Fm-3m Au(110) on I-42d CuAlTe2(110) was studied in r2SCAN+rVV10, where its shortest nearest-neighbor distance across the interface equals 2.58 Å and its potential step due to the interface dipole equals 0.193 eV.

hexagonal PtSb(10-10) deposited on cubic GeTe(100) was studied in r2SCAN+rVV10 with HSE06 band edges (remark: this method failed a lab check: a barrier's change between two metals on one substrate), where its n-SBH equals 0.59 eV and its p-SBH equals -0.31 eV.

Ba8RhPt3 in R-3m was studied in r2SCAN+rVV10, where its stiffness coefficient c11 equals 36.3 GPa, its stiffness coefficient c12 equals 13.8 GPa, its stiffness coefficient c13 equals 9.2 GPa, its stiffness coefficient c33 equals 14.4 GPa, its stiffness coefficient c44 equals 4.4 GPa and its stiffness coefficient c14 equals 1.6 GPa.

PtCaF6 in R-3, No. 148 was studied in DFT-r2SCAN, where its electric field gradient V_zz at Ca equals -0.80 ×10²¹ V/m², its EFG asymmetry parameter η at the Ca site equals 0.00, its Ca quadrupolar coupling constant C_Q (absolute value) equals 0.789 MHz, its highest-frequency Ca NQR line equals 0.169 MHz, its electric field gradient V_zz at F equals 21.4 ×10²¹ V/m² and its EFG asymmetry parameter η at the F site equals 0.06.

PbLiRbO2 in C2/m, No. 12 was studied in r2SCAN+rVV10, where its Li quadrupolar coupling constant C_Q (absolute value) equals 0.147 MHz, its highest-frequency Li NQR line equals 0.078 MHz, its electric field gradient V_zz at Pb equals -51.1 ×10²¹ V/m² and its EFG asymmetry parameter η at the Pb site equals 0.22.

AgPdHfMg in F-43m, No. 216 was studied in DFT-r2SCAN, where its unscreened free-carrier plasma energy ħω_p equals 5.27 eV, its lowest plasmon energy ħω_pl equals 12.21 eV, its Q_LSP (−ε′/ε″) at 633 nm equals 0.30, its solar-weighted absorptance of an optically thick sample equals 38 %, its visible light transmittance of a 10 nm film equals 43 % and its mean imaginary part of the interband dielectric function from 800 to 2500 nm equals 30.

Ni16Y7 in I-42m, No. 121 was studied in DFT-r2SCAN, where its mean Bader effective charge Q_B of Y equals 1.57 e and its mean Bader effective charge Q_B of Ni equals -0.69 e.

CoO2F2 in P2/c, No. 13 was studied in r2SCAN+U+rVV10, where its c-axis hole effective mass equals 15 m₀.

SnS2 in R-3m, No. 166 was studied in DFT-r2SCAN, where its hole effective mass (harmonic mean over directions) equals 1.314 m₀.

The (110) surface of TaRuSb in F-43m (sites: 2) was studied in the study of adsorption in the RPA (on RPBE's orbitals and r2SCAN+rVV10's structures), where its adsorption energy of CO in the random phase approximation equals -1.94 eV and its RPA energy of atop CO relative to its most stable non-atop site equals -0.20 eV.

Within r2SCAN+rVV10, PaLaK2Te4 in P2/m, No. 10 is found to have an average volume per atom of 37 A^3/atom.

Sm3TmO6 in Ia-3 was studied in the study of doping limits (r2SCAN+rVV10, against HSE06's band edges), where its E_pin(p-type) − E_VBM equals 0.50 eV and its n-type Fermi-level pinning position below the conduction band edge equals -0.17 eV.